DFT results

Crystal	Space group	Method	Volumetric mass density [g/cm3]	Energy above the convex hull of competing phases [meV per atom]	Cohesive energy E_c [eV per atom]
Li5BiS4	R-3m	r²SCAN+rVV10	3.41	22	3.53